Within PET-OMAD-S (machine-learned potential), B₄PSb₃ in Cm is found to have a cell volume (16 atoms) of 257.1 Å³ and a volume per atom of 16.07 Å³.